DFT results

When SiGe (Pnnm) is calculated with LDA, the cell volume is 165.9 Å³ and the number of atoms in the cell is 8.

When TlPb<sub>2</sub>Br<sub>5</sub> (thallium dilead pentabromide) (I4/mcm) is calculated with r2SCAN+rVV10, the cell volume (32 atoms) is 981.4 Å³.

When marcasite-type osmium diphosphide is calculated with PBE+D3, the cell volume (6 atoms) is 87.30 Å³ and the volume per atom is 14.55 Å³.

We ran rev-vdW-DF2 on 2H-tungsten disulphide and found that its cell volume is 107.9 Å³ and its number of atoms in the cell is 6.